Computed values

[GW (G0W0@r2SCAN)] rhombohedral perovskite LaCrO₃: calculated lowest direct bandgap = 3.85 eV, calculated band gap including spin-orbit coupling = 3.74 eV, VBM quasiparticle weight Z = 0.72, Z_CBM = 0.73; vs experiment: LaCrO3 (orthorhombic, Pnma): optical gap 3.4 eV (optical measurement)
[DFT-HSE06] NpPO4 (P21/c): calculated lowest direct bandgap = 3.95 eV
[DFT-r2SCAN] Ca6AuN3Br2 (P-3m1): calculated lowest direct bandgap = 1.17 eV, calculated band gap including spin-orbit coupling = 1.09 eV
[DFT-HSE06] monoclinic Tl₃CeSm₂S₆ (C2/m) (remark: 4f levels left out): calculated lowest direct bandgap = 2.70 eV